Task: estimate the HSE06 result for β-K2CO3 [C2/c].
Answer: total magnetic moment per atom 0.00 Bohr magnetons per atom

Task: estimate the r2SCAN result for Mg3O12Pt5 [Cmmm].
Answer: theoretical density 9.25 g/cm³ and atomization energy per atom 4.71 eV per atom

Task: estimate the r2SCAN+rVV10 result for BeClH [C222_1] (orbitals: Be Cl H).
Answer: layer exfoliation energy 13.4 meV/Å^2, proportion of beryllium s states at the top of the valence band of a free-standing single layer 1 %, Be p-orbital character of the VBM in the freestanding monolayer 3 %, proportion of chlorine s states at the top of the valence band of a free-standing single layer 0.0 %, Cl p-orbital character of the VBM in the freestanding monolayer 78 % and proportion of hydrogen s states at the top of the valence band of a free-standing single layer 17 %

Q: What does LDA give for a sheet of Bi4S3Te3 [Cm] (2 layers)?
A: The cleavage energy E_cl is 0.39 J/m².

Task: estimate the r2SCAN+D4 result for Cl5H4N [Imm2].
Answer: theoretical density 1.63 g/cm³

Q: What does PBE give for a nanosheet of O2PbSn [P4/nmm] (number of layers: 2)?
A: The calculated lowest direct bandgap is 2.258 eV.

Q: What does r2SCAN+rVV10 give for Cu3SSe2 [Cmcm]?
A: The minimum plasma energy over polarizations is 1.58 eV, the α_sol (flat surface) is 60 %, the localised surface plasmon Q factor (−ε_1/ε_2) for 633 nm light is 0.00 and the optical reflectivity at a wavelength of 633 nm is 24 %.

Task: estimate the r2SCAN result for Zr5BeSn3 [P63/mcm].
Answer: average volume per atom 20.8 Å3/atom